Calculated properties

potassium cyanamide (C2/m)
functional: r2SCAN
density: 2.19 g/cm³
energy above competing phases: -161 meV/atom
cohesive energy: 4.38 eV/atom